formula & space group & theory & unit-cell volume [Å³] & number of formula units Z \\
\hline
La4Cu3Si & Pmm2 & DFT (r2SCAN) & 203.8 & 1 \\